Calculated properties

Mo3Mn2 (space group P4/mmm) was studied in r2SCAN meta-GGA (remark: doubtful; another spin order may be lower), where its net moment per formula unit equals 3.09 μB.

Within r²SCAN+rVV10, Ir4OS7 (space group P2/m) (remark: the magnetic order is undecided) is found to have a net moment per formula unit of 0.42 μB.